First-principles data

In₄GeSb₂Po (space group I-42m); r²SCAN+rVV10; V_zz at the In nucleus 14.7 ×10²¹ V/m²; asymmetry parameter of the electric field gradient at In 0.75; In quadrupolar coupling constant C_Q (absolute value) 275 MHz; highest pure quadrupole resonance frequency of indium 43.6 MHz; V_zz at the Ge nucleus -0.85 ×10²¹ V/m²; asymmetry parameter of the electric field gradient at Ge 0.00
HfFeCo (space group Imma); r²SCAN; free-carrier plasma energy without interband screening 3.70 eV; minimum unscreened plasma energy over polarizations 3.50 eV; first (lowest) plasmon energy 18.08 eV; −ε′/ε″ (633 nm) 0.01; solar absorptivity of the opaque material 40 %; VLT (10 nm film) 16 %
NaF(100) (Fm-3m)/Ca₃BiN(100) (Pm-3m) heterojunction; r²SCAN+rVV10 with HSE06 band edges; VBM of the film relative to the substrate -7.15 eV; CBM of the film relative to the substrate 0.976 eV
Zn₃TiVN₅ (space group P2₁); r²SCAN; calculated smallest direct band-gap energy E_g,dir 2.44 eV
Mo₃MnSn₂C₂ (space group P3m1); r²SCAN; total magnetic moment per atom 0.19 μB per atom
Y₆RhTe₂ (space group P-62m); r²SCAN+rVV10; ρλ figure of merit along the worst transport axis 53.6 ×10⁻¹⁶ Ω m²; charge-current spin polarization P_j 5 %
Mg₄NiGa₃ (space group Pmm2); r²SCAN; Re ε_r at 633 nm wavelength -9.1; imaginary part of the dielectric constant at a wavelength of 633 nm 26
ordered SrTe₀.₂Se₀.₈(110) slab (space group I4/m), top layer SrTe, then SrSe, from the bulk band edges; r²SCAN+rVV10; CBM depth below vacuum 2.81 eV
stannite Ag₂CdSnS₄; r²SCAN+rVV10; avg. on-site spring constant k of Ag 49 N/m; avg. on-site spring constant k of Cd 90 N/m; avg. on-site spring constant k of Sn 219 N/m; avg. on-site spring constant k of S 129 N/m
K₂AgPaSe₄ (space group P2/m); r²SCAN+rVV10; E_hull 40 meV atom⁻¹; energy of cohesion 4.12 eV/atom; D_calc 5.45 g/cm3; formation energy with SOC -1.288 eV/atom
RbCaP₃O₉ (space group P-6c2); HSE06; calculated energy gap 6.96 eV
NiPS4 (space group P-1); r²SCAN+rVV10; splitting between the top valence band and the next same-spin band 0.05 eV
FeNi₂Te₄ (space group C2/m); GGA-PBEsol; volume per atom 19.2 Å3/atom
CaYBiSe₄ (space group P2/m); HSE06; volume per atom 28.8 Å3/atom
Y₁₆Sc₃Al₅O₃₆ (space group P1); GGA-PBEsol; average distance between Sc and its 4 nearest neighbours 1.936 Å
Ag₃PSe₄ (space group Pmn2₁); r²SCAN; rms displacement of Se along the a axis at 298 K 0.152 Å; root-mean-square displacement of selenium atoms along b at 298 K 0.141 Å; u_rms of Se along c at 298 K 0.146 Å
RuIr₆Ni (space group P4/mmm); GGA-PBEsol; single-crystal elastic constant C33 585.1 GPa; single-crystal elastic constant C44 248.1 GPa; ν_H 0.249; longitudinal wave velocity of the polycrystalline aggregate 5.694 km/s; transverse acoustic velocity v_T in polycrystalline form 3.293 km/s; Debye temperature from elastic constants 456.2 K
Nb₂MnSi₂ (space group P4/mbm); r²SCAN; N_4d(E_F) of Nb in states/(eV·Nb atom) 0.61; N_3d(E_F) of Mn in states/(eV·Mn atom) 0.41; N_3p(E_F) of Si in states/(eV·Si atom) 0.083
Hf₂ZnSi₂As₂ (space group P-4m2); GGA-PBEsol; bulk modulus B 116 GPa
Ni2PdSe6 (space group C2/m); r²SCAN+rVV10; bulk modulus B 62 GPa
TaPt₂Cu₂ (space group C2/m); r²SCAN; R at λ = 450 nm 53 %; R at λ = 550 nm 54 %; R at λ = 633 nm 55 %; R at λ = 650 nm 55 %
PtSe2 on Sb2Te3; r²SCAN+rVV10 with HSE06 band edges; CBM of the top layer relative to the bottom layer 0.452 eV
MnNiPtAl (space group I-4m2); r²SCAN; imaginary part of the interband dielectric function at 3 eV 11; imaginary part of the interband dielectric function at 5 eV 7.3
CsAtCl₂ (space group R-3m); r²SCAN+rVV10; E_hull 0.0 meV atom⁻¹; D_calc 4.85 g/cm3; formation energy with SOC -1.434 eV/atom